r2SCAN+SOC predicts that CB electrons in 2H-molybdenum(IV) telluride (P6₃/mmc) (remark: The undoped crystal's own electrons and holes change the coefficient by 10 μV/K or more up to 10¹⁹ per cm³ at 900 K, and the second set's often at heavier doping and lower temperature too. Those values hang on the gap, and on giving electrons and holes the same relaxation time. r2SCAN usually makes a gap too narrow. HSE06 gives these bands a gap of 1.15 eV) has a thermoelectric power (TEP) at 900 K with doping of 1e+18 per cubic centimetre of -330 μV K⁻¹, a thermoelectric power (TEP) at 900 K with doping of 1e+19 per cubic centimetre of -526 μV K⁻¹, a thermoelectric power (TEP) at 900 K with doping of 1e+20 per cubic centimetre of -355 μV K⁻¹ and a thermoelectric power (TEP) at 900 K with doping of 1e+21 per cubic centimetre of -169 μV K⁻¹. HSE06+SOC predicts that holes in the valence band of AuKS (Cmcm) has a thermoelectric power (TEP) at 900 K with doping of 1e+18 per cubic centimetre of 750 μV K⁻¹, a thermoelectric power (TEP) at 900 K with doping of 1e+19 per cubic centimetre of 552 μV K⁻¹, a thermoelectric power (TEP) at 900 K with doping of 1e+20 per cubic centimetre of 357 μV K⁻¹ and a thermoelectric power (TEP) at 900 K with doping of 1e+21 per cubic centimetre of 177 μV K⁻¹.